Computed values

compound, method, remark, result
R3m InSe(0001) on P-3m1 MgBr2(0001), r2SCAN+rVV10, -, work of separation 0.22 J/m²; shortest distance across 3.89 Å; interface dipole 0.09 eV
P63/mmc Pt2B(0001) on F-43m GaAs(111)B, r2SCAN+rVV10, this method failed a lab check: work of separation, work of separation 2.57 J/m²
α-Ge3N4(10-10)/monoclinic BiSe2(100) interface, r2SCAN+rVV10, -, work of separation 1.21 J/m²; shortest distance across 2.18 Å; interface dipole -0.26 eV
"I41/amd Sn(110) on I4/mmm WSi2(101), fit 2", r2SCAN+rVV10, -, work of separation 1.85 J/m²; shortest distance across 2.66 Å; contact potential -0.613 eV
P63/mmc InSe(0001) on I41/amd ScVO4(100), r2SCAN+rVV10, -, work of separation 0.251 J/m²; shortest distance across 3.18 Å; interface dipole 0.0840 eV
cubic Fe(110)/monoclinic LuNbO4(22-1) interface, r2SCAN+rVV10, this method failed a lab check: work of separation, work of separation 1.63 J/m²
tetragonal SnO2(110)/chalcopyrite MgGeP2(110) interface, r2SCAN+rVV10, -, work of separation 1.81 J/m²; shortest distance across 1.62 Å; interface dipole 0.71 eV
Fm-3m Ir(111) on P63/mmc MoS2(0001), r2SCAN+rVV10, this method failed a lab check: work of separation, work of separation 1.35 J/m²
rhombohedral GeTe(11-20)/hexagonal Si3N4(11-20) interface, r2SCAN+rVV10, -, work of separation 1.69 J/m²; shortest distance across 1.94 Å; interface dipole -2.31 eV
tetragonal Hf2Si(101)/TiSi2(021) (Cmcm) interface, r2SCAN+rVV10, -, work of separation 3.20 J/m²; shortest distance across 2.35 Å; contact potential -1.40 eV
Fm-3m Al(110) on Pm-3m LaPb3(110), r2SCAN+rVV10, -, work of separation 1.53 J/m²; shortest distance across 2.81 Å; contact potential 0.97 eV
"cubic PbSe(100)/cubic BAs(110) interface, coincidence cell 2", r2SCAN+rVV10, -, work of separation 0.458 J/m²; shortest distance across 2.10 Å; interface dipole -0.756 eV
Os(0001) coating on N-terminated ε-Fe2N-structured Ta2N(0001), r2SCAN+rVV10, -, work of separation 2.95 J/m²; work of adhesion (at most twice the metal's surface energy) 2.95 J/m²; contact angle 101 degrees; spacing 1.35 Å
hexagonal MoN(11-20)/rhombohedral MgB9N(0001) interface, r2SCAN+rVV10, this method failed a lab check: work of separation, work of separation 3.39 J/m²
orthorhombic MgGeN2(010)/cubic Rb2S(110) interface, r2SCAN+rVV10, -, work of separation 0.627 J/m²; shortest distance across 2.32 Å; interface dipole 1.67 eV
P42/mnm RuO2(110) on I41md NbP(101), r2SCAN+rVV10, -, work of separation 2.83 J/m²; shortest distance across 1.67 Å; contact potential 0.982 eV
Pt3Sn(111) coating on B-terminated rhombohedral MoB2-structured MoB2(0001), r2SCAN+rVV10, -, work of separation 2.58 J/m²; work of adhesion (at most twice the metal's surface energy) 2.58 J/m²; spacing 2.16 Å
fcc Rh(100)/tetragonal CuGaTe2(103) interface, r2SCAN+rVV10, this method failed a lab check: work of separation, work of separation 3.04 J/m²
bcc Na(110)/orthorhombic BaAg2(011) interface, r2SCAN+rVV10, -, work of separation 0.617 J/m²; shortest distance across 3.04 Å; contact potential 0.674 eV
bcc Ta(110)/orthorhombic BaTiO3(010) interface, r2SCAN+rVV10, this method failed a lab check: work of separation, work of separation 2.20 J/m²
cubic Y2O3(110)/rhombohedral ZnTiO3(10-14) interface, r2SCAN+rVV10, -, work of separation 1.69 J/m²; shortest distance across 1.86 Å; interface dipole -2.25 eV
"tetragonal ZnSnP2(100)/tetragonal AlInP2(001) [zincblende (100)] interface, coincidence cell 3", r2SCAN+rVV10, -, work of separation 2.27 J/m²; shortest distance across 2.36 Å; interface dipole -0.20 eV
orthorhombic Sb2Se3(100)/hexagonal Si3N4(10-10) interface, r2SCAN+rVV10, -, work of separation 0.745 J/m²; shortest distance across 2.06 Å; interface dipole -1.25 eV
tetragonal BiOCl(001)/cubic GaP(100) interface, r2SCAN+rVV10, -, work of separation 0.443 J/m²; shortest distance across 2.88 Å; interface dipole -0.231 eV
orthorhombic MoO3(100)/hexagonal YCuO2(10-10) interface, r2SCAN+rVV10, -, work of separation 0.893 J/m²; shortest distance across 2.31 Å; interface dipole 1.64 eV
I4/mmm Ca4Bi2O(001) on Fd-3m Ge(111), r2SCAN+rVV10, -, work of separation 1.04 J/m²; shortest distance across 2.85 Å; interface dipole -1.53 eV
P63/mmc Ti2AlC(0001) on Fd-3m YRh2(111), r2SCAN+rVV10, -, work of separation 3.78 J/m²; shortest distance across 2.56 Å; contact potential 0.621 eV
cubic CaTe(100)/trigonal B2O3(01-11) interface, r2SCAN+rVV10, -, work of separation 0.44 J/m²; shortest distance across 2.40 Å; interface dipole -0.26 eV
rutile IrO2(101)/tetragonal CoPt(101) interface, r2SCAN+rVV10, -, work of separation 3.13 J/m²; shortest distance across 1.84 Å; contact potential 0.22 eV
fcc Au(110)/rhombohedral CdCN2(01-12) interface, r2SCAN+rVV10, this method failed a lab check: work of separation, work of separation 0.881 J/m²
cubic CaO(100)/cubic Lu2O3(100) interface, r2SCAN+rVV10, -, work of separation 1.27 J/m²; shortest distance across 2.12 Å; interface dipole -0.449 eV
Cu(001) coating on rutile-structured SnO2(100), r2SCAN+rVV10, this method failed a lab check: a work of adhesion's change between two substrates, work of separation 1.39 J/m²; work of adhesion (at most twice the metal's surface energy) 1.39 J/m²; contact angle 108 degrees